With optB86b-vdW, we obtain for NbS (Cmcm) a unit cell volume of 123.7 Å³ and a number of atoms in the cell of 8. Calculations on Na₂Sr₂N (P3̄m1, trigonal) with r2SCAN yield a unit cell volume of 168.2 Å³ and a number of atoms in the cell of 5. With r²SCAN+D3, we obtain for MgVO2(OH)2 (P21/c) a unit cell volume (16 atoms) of 127.7 Å³. Calculations on Cs2CN2 (C2/m) with PBEsol yield a unit cell volume of 233.3 Å³ and a number of atoms in the cell of 10.